compound & symmetry & method & result \\
\hline
vacancy-ordered double perovskite Cs2PtCl6 & Fm-3m & r²SCAN+rVV10 & Bader volume averaged over Cs sites 34.7 Å³; Bader volume averaged over Pt sites 14.2 Å³; Bader volume averaged over Cl sites 29.1 Å³ \\
Zr₄AuInN₂ (zirconium gold indium nitride) & P6̄m2 & r2SCAN & Bader volume averaged over Zr sites 14.2 Å³; Bader volume averaged over Au sites 26.5 Å³; Bader volume averaged over In sites 27.6 Å³; Bader volume averaged over N sites 12.6 Å³ \\
O$_{9}$Ru$_{2}$Sr$_{3}$ & P$\bar{1}$, no. 2 & r2SCAN & Bader volume averaged over Sr sites 16.7 Å³; Bader volume averaged over Ru sites 9.6 Å³; Bader volume averaged over O sites 13.9 Å³ \\
Ti$_{4}$Zn$_{3}$ & P6/mmm, no. 191 & r2SCAN & Bader volume averaged over Ti sites 14.0 Å³; Bader volume averaged over Zn sites 17.3 Å³ \\